Simulation summary

the Ca5Zn4Ga (101) surface [P4/mmm] (10.6 Å thick film) was studied in DFT (PBEsol), where its vacuum work function equals 3.13 eV.
Ag4Ni2TeO7 [C2] was studied in r2SCAN+U, where its heat of formation equals -0.76 eV atom⁻¹.